[HSE06+D3(BJ)] BiCl2ScSe2 (Cm): atomic volume = 26.5 Å3/atom
[r2SCAN+rVV10] CsGeMgRbTe4 (C2): atomic volume = 39.6 Å3/atom
[PBEsol] BiCdCl6K (P312): atomic volume = 31.1 Å3/atom
[r2SCAN+rVV10] AuCsS2Se (C2/c): atomic volume = 29.0 Å3/atom